First-principles data

LaPdSn (P-62m, no. 189) by PBEsol with spin–orbit coupling → resistivity at room temperature with current parallel to a 63 micro-ohm cm, electrical resistivity along the c axis at room temperature 31 micro-ohm cm